{"formula": "Ba₂SeH₂", "sg": "No. 164", "case": "at 8 GPa", "xc": "PBEsol", "lowest optical phonon at the zone centre (negative if imaginary) [cm⁻¹]": 83.84, "mean electronic relative permittivity": 5.340, "long-wavelength refractive index (mean over directions)": 2.311, "birefringence (extraordinary less ordinary index)": -0.013}
{"formula": "Tl6IBr3F2", "sg": "C2/m", "xc": "r²SCAN+rVV10", "energy above hull [meV/atom]": 69, "cohesive energy [eV/atom]": 2.97, "density [g/cm³]": 7.75, "formation energy with spin-orbit coupling [eV/atom]": -1.077}
{"formula": "Zr2PdAu", "sg": "P4/mmm", "xc": "PET-MAD-S 1.6 (machine-learned potential)", "energy of formation [eV per atom]": -0.6}
{"formula": "Li₂Nd₂Ge₃ (lithium neodymium germanide)", "sg": "No. 63", "case": "(001) facet, terminated by LiGe over Nd₂Ge", "xc": "r2SCAN", "tensile surface stress averaged over directions [N/m]": 1.9}
{"formula": "AlGeI", "sg": "No. 63", "xc": "HSE06", "calculated least direct gap [eV]": 0.99, "calculated band gap with spin-orbit coupling [eV]": 0.97, "calculated least direct gap with spin-orbit coupling [eV]": 0.97}
{"formula": "Cu₂CoTeO₆", "sg": "No. 24", "xc": "r²SCAN+U+rVV10", "density [g/cm³]": 6.25, "energy above competing phases [meV/atom]": 3}
{"formula": "EuBiW₂O₉ (europium bismuth tungsten oxide)", "sg": "No. 62", "xc": "B3LYP", "calculated least direct gap [eV]": 2.69}
{"formula": "In₂Ga₄Te₃S₃", "sg": "No. 8", "case": "2D form, 2 layers", "xc": "r²SCAN+D3(BJ)-ATM", "hole mass (harmonic mean over directions) [m_e]": 0.285}